Computed values

| formula | system | functional | remark | formation energy in charge state +2 [eV] |
|---|---|---|---|---|
| amorphous InO (atomic ratio In:O = 40:60) | C in an interstitial position (Cᵢ), averaged over sites, EF = E_VBM, μC = E(graphite) per atom | r²SCAN | the same calculation in HSE06 failed its lab check; a learned potential made the glass; only 2 of 5 sites gave a value | -1.02 |